DFT results

With r²SCAN, we obtain for Ca3Ga8Al3 (space group Immm) a Ca-3d N(EF) per eV per Ca atom of 0.28, a Ga-4s N(EF) per eV per Ga atom of 0.059, a Ga-4p N(EF) per eV per Ga atom of 0.24 and an Al-3p N(EF) per eV per Al atom of 0.20.

With r²SCAN, we obtain for Mo3S3I (space group R-3) a Mo-4d N(EF) per eV per Mo atom of 0.90, a S-3p N(EF) per eV per S atom of 0.37 and an I-5p N(EF) per eV per I atom of 0.11.

Calculations on GdNiGeSi (space group Cmcm) with r²SCAN yield a Gd-5d N(EF) per eV per Gd atom of 0.43, a Gd-4f N(EF) per eV per Gd atom of 0.043, a Ni-3d N(EF) per eV per Ni atom of 0.31, a Ge-4s N(EF) per eV per Ge atom of 0.034, a Ge-4p N(EF) per eV per Ge atom of 0.21 and a Si-3p N(EF) per eV per Si atom of 0.19.

Calculations on Mg2Pt2Al (space group C2/c) with r²SCAN yield a Pt-5d N(EF) per eV per Pt atom of 0.13 and an Al-3p N(EF) per eV per Al atom of 0.46.

With r²SCAN, we obtain for Ti12In3Bi (space group Pmmm) a Ti-3d N(EF) per eV per Ti atom of 0.87, an In-5s N(EF) per eV per In atom of 0.015, an In-5p N(EF) per eV per In atom of 0.24, a Bi-6s N(EF) per eV per Bi atom of 0.009 and a Bi-6p N(EF) per eV per Bi atom of 0.10.

With r²SCAN+rVV10, we obtain for Ba2PtAuN (space group P4/mmm) a Ba-5d N(EF) per eV per Ba atom of 0.45, a Pt-5d N(EF) per eV per Pt atom of 0.29, an Au-5d N(EF) per eV per Au atom of 0.027 and a N-2p N(EF) per eV per N atom of 0.25.

With r²SCAN+rVV10, we obtain for La2PTe (space group R-3m) a La-5d N(EF) per eV per La atom of 0.68, a La-4f N(EF) per eV per La atom of 0.095, a P-3p N(EF) per eV per P atom of 0.060, a Te-5s N(EF) per eV per Te atom of 0.002 and a Te-5p N(EF) per eV per Te atom of 0.077.

With r²SCAN, we obtain for Pd3CuAl2 (space group P4/mmm) a Pd-4d N(EF) per eV per Pd atom of 0.25, a Cu-3d N(EF) per eV per Cu atom of 0.10 and an Al-3p N(EF) per eV per Al atom of 0.34.

With r²SCAN, we obtain for Ba3Ag2Zn4 (space group C2/m) a Ba-5d N(EF) per eV per Ba atom of 0.90, an Ag-4d N(EF) per eV per Ag atom of 0.025 and a Zn-3d N(EF) per eV per Zn atom of 0.004.

With r²SCAN, we obtain for BaPd12Ge6 (space group R-3m) a Ba-5d N(EF) per eV per Ba atom of 0.82, a Pd-4d N(EF) per eV per Pd atom of 0.28, a Ge-4s N(EF) per eV per Ge atom of 0.065 and a Ge-4p N(EF) per eV per Ge atom of 0.53.

With r²SCAN, we obtain for AuSb2O6 (space group P2_1/c) an Au-5d N(EF) per eV per Au atom of 0.38, a Sb-5s N(EF) per eV per Sb atom of 0.015, a Sb-5p N(EF) per eV per Sb atom of 0.010 and an O-2p N(EF) per eV per O atom of 0.065.

With r²SCAN, we obtain for Sr2PdPt4Ge3 (space group P-4m2) a Sr-4d N(EF) per eV per Sr atom of 0.33, a Pd-4d N(EF) per eV per Pd atom of 0.51, a Pt-5d N(EF) per eV per Pt atom of 0.42, a Ge-4s N(EF) per eV per Ge atom of 0.062 and a Ge-4p N(EF) per eV per Ge atom of 0.51.

With r²SCAN, we obtain for Ca2PtAu (space group P2_1/m) a Ca-3d N(EF) per eV per Ca atom of 0.24, a Pt-5d N(EF) per eV per Pt atom of 0.10 and an Au-5d N(EF) per eV per Au atom of 0.030.

Calculations on ordered Hf0.5Ti0.5CoCuAl (space group P-4m2) with r²SCAN yield a Hf-5d N(EF) per eV per Hf atom of 0.44, a Ti-3d N(EF) per eV per Ti atom of 0.80, a Co-3d N(EF) per eV per Co atom of 0.34, a Cu-3d N(EF) per eV per Cu atom of 0.15 and an Al-3p N(EF) per eV per Al atom of 0.14.

With r²SCAN, we obtain for CaPdIn6 (space group P4/mmm) a Ca-3d N(EF) per eV per Ca atom of 0.25, a Pd-4d N(EF) per eV per Pd atom of 0.13, an In-5s N(EF) per eV per In atom of 0.064 and an In-5p N(EF) per eV per In atom of 0.29.

Calculations on BaBi5 (space group Cmmm) with r²SCAN+rVV10 yield a Ba-5d N(EF) per eV per Ba atom of 0.33, a Bi-6s N(EF) per eV per Bi atom of 0.029 and a Bi-6p N(EF) per eV per Bi atom of 0.53.